{"compound": "infinite-layer SrCuO2", "space_group": "P4/mmm", "system": "+1.6% biaxial strain in the (001) plane, other dimensions held", "method": "PBEsol+DMFT", "coefficient of the T-linear term in the electronic heat capacity [mJ/(mol K²)]": 2.668}